DFT results

NaNbSi2O7·3H2O (P1) | PBE0 | magnetic moment 0.00 μB/atom
rhombohedral Fe3CrO6 (R32) | r²SCAN+U | magnetic moment 0.00 μB/atom
rhombohedral Ba2CuO2Cl (R-3m) | PBE | magnetic moment 0.00 μB/atom
rhombohedral UTc2 (R-3m) | r2SCAN | magnetic moment 0.43 μB/atom
orthorhombic Na2AuH3 (Immm) | r2SCAN | magnetic moment 0.00 μB/atom
tetragonal PbBiO2I2 (P4/mmm) | r²SCAN+rVV10 | magnetic moment 0.00 μB/atom
monoclinic K2As4O7 (C2) | PBEsol | magnetic moment 0.00 μB/atom
orthorhombic K2PdAs2 (Cmcm) | r²SCAN+rVV10 | magnetic moment 0.00 μB/atom
triclinic barium disulfate (BaS2O7) (P-1) | r2SCAN | magnetic moment 0.00 μB/atom
monoclinic Sm2MgPtO6 (P21/c) | PBE (remark: 4f moments left out) | magnetic moment 0.00 μB/atom
monoclinic Cs2VTe3 (C2/m) | r²SCAN+rVV10 | magnetic moment 0.00 μB/atom
monoclinic TlInSb2O8 (C2) | r²SCAN+rVV10 | magnetic moment 0.00 μB/atom
BaTe2 (Pa-3) | PBE | magnetic moment 0.00 μB/atom
hexagonal YScPd (P-62m) | PBE | magnetic moment 0.00 μB/atom
orthorhombic NaNdTi2O6 (Pmc21) | r2SCAN (remark: 4f moments left out) | magnetic moment 0.00 μB/atom
rhombohedral RbLuTe2 (R-3m) | r²SCAN+rVV10 | magnetic moment 0.00 μB/atom
rhombohedral Mn2ScMoO6 (R3) | r2SCAN | magnetic moment 0.00 μB/atom
B2 iron rhodium | r2SCAN | magnetic moment 2.21 μB/atom [lab value: saturation moment per atom 1.85 μB (CsCl-type, polycrystal, 52.0 at.% Rh; high-temperature ferromagnetic phase, extrapolated to 0 K, magnetization)]
cubic ordered LiMg0.5Zn0.5 (F-43m) | r2SCAN | magnetic moment 0.00 μB/atom
rhombohedral lanthanum sulfoiodide (LaSI) (R-3m) | HSE06+D3 | magnetic moment 0.00 μB/atom
tetragonal Th(SO4)2 (I-4m2) | r2SCAN | magnetic moment 0.00 μB/atom
cubic LaRh4Sn12 (Im-3) | LDA | magnetic moment 0.00 μB/atom
tetragonal LaMnGa2Al (I-4m2) | r2SCAN | magnetic moment 0.77 μB/atom
trigonal RuTcCl6 (P-31m) | r²SCAN+rVV10 | magnetic moment 0.00 μB/atom
Na2LiInAs2 (Ibam) | r²SCAN+rVV10 | magnetic moment 0.00 μB/atom
ThCl4 (I41/amd) | r2SCAN | magnetic moment 0.00 μB/atom
KGdF4 (P4/mmm) | r2SCAN | magnetic moment 1.17 μB/atom
tetragonal NaDyPb2 (P4/mmm) | r2SCAN (remark: 4f moments left out) | magnetic moment 0.00 μB/atom
rocksalt lead monoselenide | r²SCAN+rVV10 | magnetic moment 0.00 μB/atom
Fe3As (Pm-3m) | r2SCAN | magnetic moment 2.16 μB/atom
MnCrMoO6 (P42nm) | r2SCAN | magnetic moment 0.00 μB/atom
orthorhombic Ca2VN3 (Cmc21) | r²SCAN+rVV10 | magnetic moment 0.00 μB/atom